{"formula": "CdNpF6", "sg": "Fm-3m", "xc": "r2SCAN+U", "n(Cd 4d) per atom summed over filled states": 9.9, "occupied Cd 4d band centre relative to the VBM [eV]": -6.26, "n(Np 6d) per atom summed over filled states": 1.1, "occupied Np 6d band centre relative to the VBM [eV]": -4.06, "n(Np 5f) per atom summed over filled states": 3.6, "occupied Np 5f band centre relative to the VBM [eV]": -0.72}
{"formula": "CH3NH3AsO2·H2O", "sg": "P21", "xc": "r2SCAN+rVV10", "me*[010] [m₀]": 0.99, "conduction-band effective mass 7° off the bc-plane normal [m₀]": 3.5, "electron effective mass at 7° from the c axis [m₀]": 10}
{"formula": "RhNiCuAl₃", "sg": "P4mm, #99", "xc": "DFT (PBEsol)", "single-crystal elastic constant C33 [GPa]": 243.0, "single-crystal elastic constant C44 [GPa]": 114.5, "νH": 0.290, "longitudinal wave speed cL in a polycrystal [km/s]": 6.437, "aggregate shear-wave velocity VS [km/s]": 3.503, "Debye temperature derived from elastic moduli [K]": 500.1}
{"formula": "a-Si₂₈.₃Mg₁₀O₅₁.₈N₉.₉", "xc": "r2SCAN+rVV10", "remark": "a learned potential made the glass", "mass density ρm [g/cm^3]": 2.641, "modulus of elasticity [GPa]": 98.325, "mean cation coordination number": 4.124, "bond length averaged over all bonds [Å]": 1.755, "energy of formation [eV atom⁻¹]": -2.626}
{"formula": "Ni₂RhZn₃", "sg": "Cmmm, #65", "xc": "r2SCAN meta-GGA", "intraband plasma frequency [eV]": 5.00, "root mean square (RMS) electron velocity on the Fermi surface [×10⁵ m/s]": 6.75, "product of resistivity and mean free path [×10⁻¹⁶ Ω m²]": 14.4, "minimum plasma frequency [eV]": 4.57, "maximum plasma energy ħω_p [eV]": 5.22, "product of resistivity and electron mean free path along the most favourable axis [×10⁻¹⁶ Ω m²]": 12.2}
{"formula": "LiO₂Cl", "sg": "Cmcm, #63", "xc": "DFT-LDA", "remark": "doubtful: it relaxed to a cell whose proportions differ from the given one's by over 8%", "softest optical mode frequency at q = 0 (negative if unstable) [cm⁻¹]": 76.49}
{"formula": "PbAm₂Si₂S₈", "sg": "Cc, #9", "xc": "r2SCAN meta-GGA", "Vzz(Pb) [×10²¹ V/m²]": 17.3, "EFG asymmetry parameter η at the Pb site": 0.57}
{"formula": "Na₂CuSbS₄", "sg": "Amm2, #38", "case": "+3% biaxial (001) strain at constant perpendicular cell length", "xc": "r2SCAN meta-GGA", "average nearest-neighbor distance ⟨dNN⟩ [Å]": 2.474, "smallest first-neighbour distance of copper [Å]": 2.333, "longest Cu bond length in the first coordination shell [Å]": 2.495}
{"formula": "CsSmSiS₄", "sg": "P2₁2₁2₁, #19", "xc": "r2SCAN+rVV10", "minimum Si–S interatomic distance [Å]": 2.10, "minimum Sm–S interatomic distance [Å]": 2.83, "minimum Cs–S interatomic distance [Å]": 3.43}
{"formula": "C₉H₁₅NO₇", "sg": "Cc, #9", "xc": "HSE06 hybrid DFT", "calculated Eg [eV]": 6.50}
{"formula": "Sc₂InP", "sg": "R3̄m, #166", "xc": "r2SCAN meta-GGA", "Vzz(Sc) [×10²¹ V/m²]": 0.48, "EFG asymmetry parameter η at the Sc site": 0.00, "magnitude of the Sc quadrupole coupling constant [MHz]": 2.53, "frequency of the uppermost Sc NQR line [MHz]": 0.542, "Vzz(In) [×10²¹ V/m²]": -26.8, "EFG asymmetry parameter η at the In site": 0.00}
{"formula": "anti-Ruddlesden–Popper Ba4As2O", "sg": "I4/mmm", "xc": "HSE06 hybrid DFT", "calculated Eg [eV]": 1.26}
{"formula": "BiCuS₂", "sg": "Pnma, #62", "case": "Ho(Bi), at the allowed chemical potentials that minimize its formation energy", "xc": "r2SCAN+rVV10 with HSE06 band edges", "charge-state 0 formation energy (EF at the VB maximum) [eV]": 0.93}
{"formula": "Ta5GaB2", "sg": "I4/mcm", "xc": "r2SCAN meta-GGA", "total DOS at the Fermi energy calculated with SOC [per eV per atom]": 0.42}
{"formula": "In4SeS3", "sg": "Pmn21", "xc": "HSE06 + spin-orbit coupling", "intrinsic σ/τ at 900 K [×10¹⁸ per Ω m s]": 0.0010}
{"formula": "BaLuCo4O7", "sg": "Pna21", "xc": "r2SCAN+U", "shear modulus μ [GPa]": 42.3, "modulus of elasticity [GPa]": 114, "negative ratio of transverse to axial strain": 0.35, "mass per unit volume [g/cm^3]": 6.31, "bulk modulus [GPa]": 127, "universal elastic anisotropy index": 0.07}
{"formula": "Ag₂Al₂SSe₃", "sg": "C2, #5", "case": "+3.6% uniaxial deformation along [100]", "xc": "DFT (PBEsol)", "remark": "doubtful", "static k value": 9.5}
{"formula": "K₂Sn(NH₂)₆", "sg": "R3̄, #148", "case": "Eu(K)", "xc": "HSE06 hybrid DFT", "remark": "further charges may be stable", "transition level ε(2+/1+) measured from the VBM [eV]": 0.72, "transition level ε(2+/1+) measured down from the CBM [eV]": 3.11}
{"formula": "Cs₂SrHgCl₆", "sg": "Fm3̄m, #225", "xc": "r2SCAN+rVV10", "average Cs Bader charge [e]": 0.89, "average Sr Bader charge [e]": 1.60, "average Hg Bader charge [e]": 1.00, "average Cl Bader charge [e]": -0.73}
{"formula": "Ir4SiGe", "sg": "P21/c", "case": "2 + 2 superlattice", "xc": "PET-OMat-S (machine-learned potential)", "ΔEf [eV atom⁻¹]": -0.28}
{"formula": "Zr₂ON₂", "sg": "Cc, #9", "xc": "r2SCAN meta-GGA", "ΔEf [eV atom⁻¹]": -2.32}
{"formula": "Cs₂P₂Se₆", "sg": "Immm, #71", "case": "at T = 300 K", "xc": "r2SCAN+rVV10", "frequency at which the normalised accumulated lattice thermal conductivity reaches 50% [cm⁻¹]": 25, "frequency at which the normalised accumulated lattice thermal conductivity reaches 90% [cm⁻¹]": 145}
{"formula": "C₂₆H₂₄CuF₂N₄O₈", "sg": "P1̄, #2", "xc": "r2SCAN+rVV10", "magnetization M [μ_B/atom]": 0.02}
{"formula": "Li₃TbTe₃", "sg": "R3̄, #148", "xc": "r2SCAN meta-GGA", "bulk modulus B [GPa]": 30}